| formula | space group | case | method | remark | result | experimental value |
|---|---|---|---|---|---|---|
| rhombohedral LaHI2 | R3m, no. 160 | - | RPA@r2SCAN | doubtful: it includes the strain energy of another functional's geometry | formation energy -1.57 eV/atom | - |
| NiAu2CuSn2 | Immm | +2.25% uniaxial strain along [001], other dimensions held | WC | - | DOS near EF (about ±0.2 eV) 0.447 states/eV per atom | - |
| NiFe2Se4 | C2/m | - | DFT (r2SCAN) | - | total magnetic moment per atom 0.66 μ_B/atom | - |
| rhombohedral Li3ScSe3 | R-3, no. 148 | - | DFT (r2SCAN) | - | Li–Se nearest-neighbor distance 2.50 angstrom; Sc–Se nearest-neighbor distance 2.72 angstrom | - |
| monoclinic GaVO3 | P2_1/m, no. 11 | - | r2SCAN+U | - | EFG Vzz (Ga) -6.49 ×10²¹ V/m²; asymmetry parameter of the electric field gradient at Ga 0.93; unsigned quadrupole coupling constant (QCC) of Ga 26.8 MHz; highest Ga NQR frequency 15.2 MHz; EFG Vzz (V) 5.71 ×10²¹ V/m²; asymmetry parameter of the electric field gradient at V 0.52 | - |
| monoclinic Na3Pr2TbTe6 | C2/m, no. 12 | - | r2SCAN+rVV10 | - | average QTAIM atomic volume of Na 10.2 Å³; average QTAIM atomic volume of Pr 22.0 Å³; average QTAIM atomic volume of Tb 18.5 Å³; average QTAIM atomic volume of Te 49.7 Å³ | - |
| orthorhombic Ca2Ag3Au4 | Fmmm, no. 69 | - | DFT (r2SCAN) | - | bare intraband plasma frequency ħω_p 4.74 eV; lowest unscreened intraband plasma energy over electric-field directions 4.49 eV; energy of the lowest-lying plasmon 8.54 eV; localized surface plasmon resonance quality factor −ε1/ε2 at 633 nm 1.1; total solar absorptance of an opaque surface 31 %; daylight transmittance of a 10 nm film 39 % | - |
| tetragonal NiRu4Al5 | P4/m, no. 83 | - | DFT (r2SCAN) | - | total magnetic moment per atom 0.00 μ_B/atom | - |
| NaDySe2 | R-3m | - | r2SCAN+rVV10 | - | bulk modulus B 45 GPa | - |
| hexagonal NaAcSbH | P-6m2, no. 187 | [0001] axis strained by +2%, remaining dimensions unchanged | hybrid DFT (HSE06) | - | computed E_gap 1.42 eV | - |
| CsCl-type HfCo | - | - | DFT (r2SCAN) | - | color coordinate L* 71; CIE 1976 a* coordinate 1; colour coordinate b* -6; chroma (C*ab) 6 | - |
| orthorhombic Cd2BeO3 | Cmc2_1, no. 36 | hydrogen interstitial defect | DD-RSH-CAM | - | trap level Et − Ev (+/0) 3.07 eV; trap depth Ec − Et (+/0) 0.03 eV | - |
| monoclinic Tl3IF2 | P2_1/m, no. 11 | - | r2SCAN+SOC | - | spin-splitting energy ΔE (VB) 0.00 meV; valence-band spin-splitting coefficient α 0.00 eV Å; spin splitting ΔCB 0.00 meV; linear spin-splitting coefficient of the conduction band 0.00 eV Å | - |
| phenacite-type Li2WO4 | - | - | DFT (r2SCAN) | - | low-frequency dielectric constant 5.0 | static permittivity 5.5 (ceramic, at microwave frequency, sintered at 640 C) |
| tetragonal Ni2CoSb | P4/mmm, no. 123 | - | DFT (r2SCAN) | - | EFG Vzz (Ni) 2.35 ×10²¹ V/m²; asymmetry parameter of the electric field gradient at Ni 0.87; unsigned quadrupole coupling constant (QCC) of Ni 9.20 MHz; highest Ni NQR frequency 5.15 MHz; EFG Vzz (Co) -1.83 ×10²¹ V/m²; asymmetry parameter of the electric field gradient at Co 0.00 | - |
| monoclinic LaYO2(O2) | Cm, no. 8 | (010) facet | DFT (r2SCAN) | on (010), next to O and Y | dissociative chemisorption energy of H2 with fragments on neighbouring sites at the r²SCAN level -0.26 eV | - |
| orthorhombic BaTiO3 | - | - | DFT (r2SCAN) | - | total magnetic moment per atom 0.00 μ_B/atom | - |
| W2RhPt6 | C2/m | - | DFT (r2SCAN) | - | formation energy -0.20 eV/atom | - |
| orthorhombic CsTiVF6 | Imma, no. 74 | - | r2SCAN+U | - | F 2p orbital occupancy per atom 5.7; VBM-referenced center of mass of the occupied F 2p partial DOS -6.90 eV | - |
| Y3Tl on amorphous SiO2 | - | - | r2SCAN with HSE06 band edges | a learned potential made the glass; doubtful | hole Schottky barrier 5.973 eV | - |
| tetragonal La2NiPd3Al4 | P-4m2, no. 115 | - | DFT (r2SCAN) | - | avg. Bader charge (La) 1.54 e; avg. Bader charge (Ni) -1.38 e; avg. Bader charge (Pd) -2.37 e; avg. Bader charge (Al) 1.35 e | - |
| Sn(100) deposited on Nb(110) | - | - | r2SCAN+rVV10 | - | interfacial work of separation 2.80 J m-2; shortest film–substrate distance 2.77 angstrom; contact potential Vc -0.482 eV | - |
| Sc3Ni2 | P-3m1 | - | DFT (r2SCAN) | - | Sc 3d orbital occupancy per atom 1.9; occupied Sc 3d band center relative to the Fermi level -1.76 eV; Ni 3d orbital occupancy per atom 8.8; occupied Ni 3d band center relative to the Fermi level -2.26 eV | - |
| film of La2Hf2O7(110) on ScNiSb(110) | - | - | r2SCAN+rVV10 with HSE06 band edges | - | VBO (film − the substrate) -3.90 eV; CBO (film − the substrate) 1.64 eV | - |